Simulation summary

[r2SCAN] RhRu6V5 (Immm, orthorhombic), 99Ru Mössbauer spectrum: ⟨δ⟩ relative to Ru metal = 0.05 mm/s
[r2SCAN] RuPS (P21, monoclinic), 99Ru Mössbauer spectrum: ⟨δ⟩ relative to Ru metal = -0.30 mm/s
[r2SCAN] Ru5Nb2Si (Pbam, orthorhombic), 99Ru Mössbauer spectrum: ⟨δ⟩ relative to Ru metal = -0.13 mm/s
[r2SCAN] Ru6Mn5Ge (Cmmm, orthorhombic), 99Ru Mössbauer spectrum: ⟨δ⟩ relative to Ru metal = -0.21 mm/s